First-principles data

Formula	Symmetry	Method	Remark	Magnetic moment [μB/formula unit]
NaPdZn	Pnma	DFT-r2SCAN	-	0.00
IrCo5	P-62m	DFT-HSE06	-	10.46
Ge<sub>2</sub>Rh<sub>3</sub>Sn	P-62m	DFT-r2SCAN	-	0.00
MoO<sub>4</sub>Sn	Cmmm	DFT (LDA)	-	1.78
F<sub>6</sub>NiTcTl	Imma	r²SCAN+U	-	0.00
InMg<sub>8</sub>Se<sub>3</sub>Te<sub>6</sub>	P1	HSEsol	-	0.00
AlNi<sub>4</sub>	Imma	DFT-r2SCAN	-	1.32
MoS<sub>2</sub>Se<sub>4</sub>V<sub>2</sub>	P3m1	PBEsol+SOC	other calculations of this phase find no net moment	1.72